Calculated properties

Rb<sub>2</sub>GeH<sub>5</sub>F in #107 / DFT-PBEsol / electron effective mass: 0.53 m_e
C<sub>16</sub>H<sub>22</sub>N<sub>2</sub>O<sub>4</sub>S in #1, at 2 GPa / PBEsol+D3 / electron effective mass: 1.02 m_e
melilite-type Pr<sub>2</sub>Be<sub>2</sub>SiO<sub>7</sub> / DFT-r2SCAN / electron effective mass: 0.91 m_e
HgCd<sub>3</sub>S<sub>3</sub>Se in #160 / DFT-r2SCAN / electron effective mass: 0.09 m_e
Sr<sub>2</sub>TeI<sub>2</sub> in #164 / r²SCAN+D3(BJ) / electron effective mass: 0.50 m_e
Ag<sub>2</sub>ZnSiO<sub>4</sub> in #7 / DFT-r2SCAN / electron effective mass: 0.36 m_e
CsKLaBiS4 in P2/m, on the lattice of CsKLaBiSe4 / r²SCAN+D3(BJ) (remark: doubtful) / electron effective mass: 0.40 m_e
MgZnAsH in R-3m / DFT-r2SCAN / electron effective mass: 0.25 m_e
RbBaSrO<sub>6</sub>Br in #160 / r²SCAN+D3(BJ) / electron effective mass: 0.72 m_e
TlSrSCl in #160 / r²SCAN+rVV10 / electron effective mass: 1.40 m_e
C13H10BrNO in P-1 / r²SCAN+rVV10 / electron effective mass: 5.20 m_e
Ba<sub>3</sub>SnP<sub>3</sub> in #14 / r²SCAN+rVV10 / electron effective mass: 0.90 m_e
K<sub>2</sub>CuUCl<sub>8</sub> in #10 / r²SCAN+U / electron effective mass: 3.50 m_e
La<sub>2</sub>ScAlO<sub>6</sub> in #187 / MS2 / electron effective mass: 0.58 m_e
C<sub>13</sub>H<sub>8</sub>CuN<sub>7</sub>S in #11 / r²SCAN+rVV10 / electron effective mass: 26.00 m_e
TlScCr2O8 in P-3m1 / DFT-r2SCAN / electron effective mass: 2.00 m_e